compound, symmetry, theory, remark, result
IrNi6Cu, #69, MACE-MPA-0 (machine-learned potential), -, cell volume 370.9 Å³; number of formula units Z 4
K2MnCl4Br2, #139, PET-OMat-S (machine-learned potential), -, cell volume 518.0 Å³; number of atoms in the cell 18
Nb5Co, #123, HSEsol, -, cell volume (Z = 1) 96.83 Å³
TiMoSe2Te2, P3m1, rev-vdW-DF2, -, cell volume (Z = 1) 141.6 Å³
PtAl4, #139, EAM (force field), -, cell volume 157.8 Å³; number of formula units Z 2; volume per atom 15.78 Å³
MgHg3S4, #12, r²SCAN, -, cell volume 347.3 Å³; number of formula units Z 2
GdMoRe3Si2, Pnnm, PBE+U, -, cell volume (28 atoms) 474.9 Å³; volume per atom 16.96 Å³
Ba2CdN2, #139, PET-OMAD-S (machine-learned potential), -, cell volume 235.1 Å³; number of formula units Z 2
Ir3Ga2Al, #123, MACE-MPA-0 (machine-learned potential), -, cell volume (Z = 1) 84.10 Å³; volume per atom 14.02 Å³
CaCl2, #225, r2SCAN+rVV10, -, cell volume 295.9 Å³; number of formula units Z 4; volume per atom 24.66 Å³
Pt3GeSi2, #21, HSE06, doubtful, cell volume 191.7 Å³; number of formula units Z 2
hcp Ta, #194, r²SCAN, -, cell volume (2 atoms) 37.09 Å³; volume per atom 18.54 Å³
AlPS4, #16, PET-MAD-S 1.6+D3(BJ) (machine-learned potential), -, cell volume (Z = 2) 305.0 Å³
LiCa4B3N6, #229, r2SCAN+rVV10, -, cell volume 352.2 Å³; number of formula units Z 2
Ni2As2O7, #147, r2SCAN+rVV10, -, cell volume 229.9 Å³; number of formula units Z 2; volume per atom 10.45 Å³
Li2HgBr4, #82, PET-OMat-S (machine-learned potential), -, cell volume 431.9 Å³; number of formula units Z 2
Ca4Zn4AsP3H4, Cm, PET-OMat-S (machine-learned potential), -, cell volume 551.2 Å³; number of atoms in the cell 32
LiSr7W16O48, #1, r2SCAN+U, -, cell volume 1027 Å³; number of formula units Z 1; volume per atom 14.27 Å³
PtNiCu2, #12, SevenNet-0 (machine-learned potential), -, cell volume 101.7 Å³; number of atoms in the cell 8
Sc2Rh3In, P-3m1, r²SCAN, -, cell volume (Z = 1) 98.28 Å³
Ge2N2O, #36, HSE06, -, cell volume (Z = 4) 277.3 Å³
Al2LaCu, #216, r²SCAN, -, cell volume 317.0 Å³; number of atoms in the cell 16
Na3TlInGa, #44, r²SCAN, -, cell volume 563.8 Å³; number of formula units Z 4
WPt5, #189, HSE12s, -, cell volume (6 atoms) 90.06 Å³
Ti2Co3NiGe4, C222, HSE06, -, cell volume (Z = 2) 270.9 Å³; volume per atom 13.55 Å³
SnSi4CGe4, #119, MACE-MPA-0 (machine-learned potential), -, cell volume 406.1 Å³; number of atoms in the cell 20
Nb5RuCN5, #156, PET-OMat-S (machine-learned potential), -, cell volume 134.0 Å³; number of formula units Z 1; volume per atom 11.17 Å³
Ba2TiO4, #14, HSE06+D3, -, cell volume 478.5 Å³; number of formula units Z 4; volume per atom 17.09 Å³
LaCuNCl, #160, PBE, -, "cell volume (hexagonal axes, Z = 3) 282.5 Å³"
Y3HfZr2P6, #12, r²SCAN, -, cell volume 487.4 Å³; number of formula units Z 2
CuAu-type NbIr, -, r²SCAN, -, cell volume (2 atoms) 31.68 Å³
Bi3S4, #166, r2SCAN+rVV10, -, cell volume (hexagonal axes) 549.8 Å³; number of formula units Z 3; volume per atom 26.18 Å³